First-principles data

1. NaTl4O2Br (space group C2/c): r2SCAN+rVV10 total magnetic moment per atom 0.00 μ_B/atom
2. cubic TiIrBi (space group F4̄3m, No. 216): r2SCAN+D4 total magnetic moment per atom 0.00 μ_B/atom
3. HoTiSi (space group P4/nmm): r²SCAN (remark: 4f moments left out) total magnetic moment per atom 0.15 μ_B/atom
4. LiIn3Br6 (space group Fm-3m): r2SCAN+rVV10 total magnetic moment per atom 0.00 μ_B/atom
5. TlAg3O3 (space group P-62m): r²SCAN total magnetic moment per atom 0.00 μ_B/atom
6. monoclinic BaBeTiO₄ (space group Cm, No. 8): r²SCAN total magnetic moment per atom 0.00 μ_B/atom
7. orthorhombic Cs₂Se₂ (space group Immm, No. 71): r2SCAN+rVV10 total magnetic moment per atom 0.00 μ_B/atom
8. tetragonal U₂VO₇(PO₄) (space group I4̄m2, No. 119): r²SCAN total magnetic moment per atom 0.00 μ_B/atom